First-principles data

Li3SbO4 (C2/m) / r²SCAN / unit cell volume (Z = 4) 297.0 Å³ / volume per atom 9.280 Å³
Ni3P (Cmcm) / r²SCAN / unit cell volume (16 atoms) 171.8 Å³
Ge3Si (P-3m1, trigonal) / GGA-PBE / unit cell volume 183.6 Å³ / number of formula units Z 2
osmium disilicide (OsSi2) (Cmce, orthorhombic) / r2SCAN+rVV10 / unit cell volume (Z = 16) 674.4 Å³
BaSr3PBr5 (Imm2, orthorhombic) / MACE-MPA-0+D3(BJ) (machine-learned potential) / unit cell volume 678.6 Å³ / number of atoms in the cell 20
lanthanum yttrium oxide (LaYO3) (P3m1, trigonal) / HSE / unit cell volume 74.65 Å³ / number of atoms in the cell 5
SnSb2Te4 (R-3m, rhombohedral) / r2SCAN+rVV10 / unit cell volume (hexagonal axes, 21 atoms) 682.7 Å³ / volume per atom 32.51 Å³
SmIr3B2 (P6/mmm, hexagonal) / r²SCAN / unit cell volume (6 atoms) 81.30 Å³
Y2AuZn (Pm, monoclinic) / GGA-PBEsol / unit cell volume (4 atoms) 90.73 Å³
CdGeSe2 (P4/mmm) / rVV10 / unit cell volume 95.88 Å³ / number of atoms in the cell 4 / volume per atom 23.97 Å³
GaAl3As3Bi (R3m, rhombohedral) / PET-OMAD-S (machine-learned potential) / unit cell volume (hexagonal axes, Z = 3) 597.6 Å³ / volume per atom 24.90 Å³
ScRu2Sn2 (Pmmn, orthorhombic) / r²SCAN / unit cell volume (Z = 2) 191.3 Å³ / volume per atom 19.13 Å³
Y2GaSi2 (Immm, orthorhombic) / PET-OMAD-S (machine-learned potential) / unit cell volume 198.3 Å³ / number of atoms in the cell 10
CsKCr4O9 (C2/m) / PBE+U / unit cell volume 853.2 Å³ / number of formula units Z 4 / volume per atom 14.22 Å³
CdHfRh4Zn2 (P4/mmm, tetragonal) / GGA-PBEsol / unit cell volume (Z = 1) 117.5 Å³
t-selenium / GGA-PBE / unit cell volume 88.56 Å³ / number of atoms in the cell 3 / volume per atom 29.52 Å³